At the r²SCAN level, monoclinic PdMg₂H₄ (#15) shows a cell volume V of 608.2 Å³ and a number of atoms in the cell of 56.
According to r2SCAN+U+rVV10, monoclinic K₂Co(CO₃)₂·4H₂O (#14) has a volume of the unit cell of 456.8 Å³, a number of formula units Z of 2 and a volume per atom of 9.930 Å³.
According to DFT-LDA, tetragonal InPt₆Fe (#123) has a conventional cell volume of 118.1 Å³ and a number of formula units Z of 1.
At the r2SCAN+rVV10 level, NaCaTiTaO6 (Pc) shows a conventional cell volume (20 atoms) of 226.6 Å³.